[r2SCAN+rVV10] Fm-3m Fe3Si(110) on Fd-3m CoCr2O4(110) (remark: this method failed a lab check: work of separation): work of separation = 1.68 J/m²